Simulation summary

[r2SCAN meta-GGA] güggenite (Cu2MgO3): unit cell volume = 119.5 Å³, number of formula units Z = 2
[HSE06 hybrid DFT] BaCd2O3 in Immm, No. 71: unit cell volume = 186.6 Å³, number of formula units Z = 2, volume per atom = 15.55 Å³
[r2SCAN meta-GGA] scheelite ScVO4: unit cell volume = 249.9 Å³, number of atoms in the cell = 24
[PET-OMat-S (machine-learned potential)] InGaAlN3 in Cm, No. 8: volume of the unit cell = 305.3 Å³, number of formula units Z = 4